Q: What does r2SCANh give for pyrite-type nickel disulphide (space group Pa-3, no. 205)?
A: The E_f is -0.58 eV per atom.
When it is measured, the formation enthalpy is -131.4 kJ/mol (298 K).

Q: What does r2SCAN+rVV10 give for Sc2Ge (space group Pnma, no. 62)?
A: The E_f is -0.76 eV per atom.

Task: estimate the r2SCAN+rVV10 result for Pd(NO3)2 (space group P21/c).
Answer: E_f -0.35 eV per atom
Measurements on Pd(NO3)2 (phase not stated) find a formation enthalpy of -272 kJ/mol (298 K, anhydrous).

Q: What does r2SCAN+U give for CaCuF4 (space group Pnc2)?
A: The E_f is -3.02 eV per atom.